MgHg3Te4 in I-42m, #121, conduction electrons; HSE06+SOC; absolute Seebeck coefficient S(T = 300 K) at doping level N = 1e+18 cm⁻³ -144 uV/K; absolute Seebeck coefficient S(T = 300 K) at doping level N = 1e+19 cm⁻³ -46 uV/K
MnCo3B4 in Pm, #6; r²SCAN; Mn-3d N(E_F) per eV per Mn atom 0.81; Co-3d N(E_F) per eV per Co atom 0.75; B-2p N(E_F) per eV per B atom 0.086
Ir4Ga3Ge in P4/mmm, #123; r²SCAN; average DOS within approximately ±0.2 eV of the Fermi level 0.274 states/eV per atom
Mo3MnC2(1 1 1) surface in Pc, #7; r²SCAN; surface energy 2.62 J m-2
LaGaPo2 in R-3m, #166; r2SCAN+rVV10; formation energy per atom -0.90 eV per atom
Ba2Cu2CoO2S2(1 0 1) surface in I4/mmm, #139, terminated by CoO over S, from the bulk band edges; r²SCAN; surface electron affinity (EA) 3.47 eV
KLaSi(CN2)4 in P21212, #18, holes; r2SCAN+SOC; absolute Seebeck coefficient S(T = 900 K) at doping level N = 1e+18 cm⁻³ 772 uV/K; absolute Seebeck coefficient S(T = 900 K) at doping level N = 1e+19 cm⁻³ 573 uV/K; absolute Seebeck coefficient S(T = 900 K) at doping level N = 1e+20 cm⁻³ 375 uV/K; absolute Seebeck coefficient S(T = 900 K) at doping level N = 1e+21 cm⁻³ 174 uV/K
Ta3Nb3As3Sb2P in C2, #5, pressurized to 6 GPa; vdW-DF2; softest optical mode frequency at q = 0 (negative if unstable) 76.26 1/cm
AlAs, tellurium replacing arsenic adjacent to oxygen replacing arsenic; HSE06 (remark: the host may rearrange around O_As–Te_As(0); shallow levels aren't counted); minimum stable defect charge q 0 e
Zn4Ta2O9 in P-3c1, (10-10) surface; r²SCAN; surface energy 0.95 J m-2
LaRh2P in Cmcm; r²SCAN; average atomic basin volume of lanthanum from Bader analysis 20.0 Å³; average atomic basin volume of rhodium from Bader analysis 19.0 Å³; average atomic basin volume of phosphorus from Bader analysis 15.2 Å³
KLiHfTe3 in P21/m, #11; r2SCAN+rVV10; formation energy per atom -1.13 eV per atom
La8RuAg2C in P-1, #2; r²SCAN; μ_Ru -0.04 Bohr magnetons
BaScS2F in P4/mmm, #123, conduction electrons; HSE06+SOC; maximum PF/τ at 300 K 4.4 ×10¹⁰ W/(m K² s); maximum PF/τ at 600 K 13 ×10¹⁰ W/(m K² s); maximum PF/τ at 900 K 24 ×10¹⁰ W/(m K² s)
Sr7Ru6O21(0001) surface in R3, #146, terminated by Sr over 3 O; r²SCAN; work function φ 4.02 eV
orthorhombic BeSiN2 in Pna21, #33, native nitrogen interstitial; HSE06; (3+/2+) thermodynamic transition level above the valence band edge 0.05 eV; (3+/2+) thermodynamic transition level below the conduction band edge 6.46 eV; (2+/+) thermodynamic transition level above the valence band edge 0.59 eV; (2+/+) thermodynamic transition level below the conduction band edge 5.91 eV; (+/0) thermodynamic transition level above the valence band edge 2.21 eV; (+/0) thermodynamic transition level below the conduction band edge 4.29 eV
Al6(BO3)5F3 in P63/m; HSE06; optical dielectric constant 2.65; refractive index n 1.63; linear birefringence 0.007; reflectivity below the band gap 0.057; optical polarizability 22.0 Å³ per formula unit [experiment: refractive index = 1.64 (jeremejevite, at 589 nm, birefringent, single value), size of the birefringence = 0.008 (jeremejevite, at 589 nm)]
Co2AlSn in Fm-3m, #225; r²SCAN; formation energy per atom -0.13 eV per atom
Fe2Co5Ni in I4/mmm, #139; PBEsol+SOC; average DOS within approximately ±0.2 eV of the Fermi level 1.050 states/eV per atom; largest on-site spin moment 2.535 Bohr magnetons; maximum absolute site-resolved orbital moment m_orb 0.071 Bohr magnetons
Sc3Ru3SiAs2 in P-62m, #189; r²SCAN; average atomic basin volume of scandium from Bader analysis 10.2 Å³; average atomic basin volume of ruthenium from Bader analysis 19.2 Å³; average atomic basin volume of silicon from Bader analysis 12.0 Å³; average atomic basin volume of arsenic from Bader analysis 21.2 Å³
U2Mo3Ge4 in P21/c; r²SCAN; first-neighbor distance r(Mo–Ge) 2.57 Å; first-neighbor distance r(U–Ge) 2.88 Å
MnAl5 in P-62m, #189; vdW-DF3-opt1 (remark: without LO-TO splitting); maximum zone-center phonon frequency (no LO-TO splitting) 419 1/cm
Sr2CaAl2Ge2 in Immm, #71; r²SCAN; L* 73; a* -1; b* (CIELAB color) -1; CIELAB chroma C* 1
Ta2NiSi in Amm2; r²SCAN; Ta-5d N(E_F) per eV per Ta atom 0.85; Ni-3d N(E_F) per eV per Ni atom 0.65; Si-3p N(E_F) per eV per Si atom 0.15
InGa5P3As3 in P3m1, #156; MACE-MPA-0 (machine-learned potential); softest optical mode frequency at q = 0 (negative if unstable) 36.63 1/cm
InGaAl4P2As4 in Cm, #8, biaxially strained by +3% in the (100) plane; PBEsol; softest optical mode frequency at q = 0 (negative if unstable) 67.38 1/cm
Sn2Zn5S7 in R3m, #160; PBEsol; cell volume per atom 21.8 Å3/atom
Rh2GaAl in P4/mmm, #123; r²SCAN; shear modulus G 96.5 GPa; elastic modulus (E) 252 GPa; lateral contraction ratio ν 0.31; density 9.41 g cm⁻³; bulk modulus 216 GPa; universal elastic anisotropy index 0.08
Te4Sb3AsBr4 in Cm, #8; rVV10 (remark: without LO-TO splitting); maximum zone-center phonon frequency (no LO-TO splitting) 184 1/cm
V5FeIr4 in P4/mmm, #123; r²SCAN; EFG V_zz (Fe) 1.57 ×10²¹ V/m²; iron electric field gradient (EFG) asymmetry parameter 0.00
C8H18N10S2 in P-1, #2; HSE06; computed lowest direct bandgap 3.33 eV; computed E_g (with SOC) 3.33 eV
Zn2Ge3O8 in C2/m, temperature: 300, mass of: Ge, mass: 118.7; Boltzmann equation in r2SCAN, with Ge's mass set to 118.7; Tr(κ_ph)/3 at T = 300 K from the phonon Boltzmann equation at the r2SCAN level, with one atomic species assigned a different mass 14.00 W/(m K); largest eigenvalue of κ_lat (r2SCAN, phonon BTE, T = 300 K, one element's mass altered) 16.90 W/(m K); minimum over directions of the lattice thermal conductivity κ_l at 300 K from r2SCAN Boltzmann transport with mass substitution on one element 10.66 W/(m K); ratio of maximum to minimum directional lattice thermal conductivity at 300 K from the Boltzmann transport equation with r2SCAN and an altered atomic mass for one element 1.59; mean phonon thermal conductivity of the isotopically pure crystal at 300 K from the Boltzmann transport equation in r2SCAN, with the mass of one element altered 14.33 W/(m K); mean fractional linewidth ⟨Γ/ω⟩ at T = 300 K from the phonon BTE (r2SCAN, one element assigned a different mass) 1.65 %